Formula & Space group & Functional & Calculated least direct gap with spin-orbit coupling [eV] \\
\hline
NaBiSnCl$_{6}$ & P-31c & r2SCAN+rVV10 & 1.65 \\
PbSe$_{6}$Br$_{2}$ & C2/m & r2SCAN+rVV10 & 1.59 \\
RbAgTeCl$_{6}$ & P312 & r2SCAN+rVV10 & 2.36 \\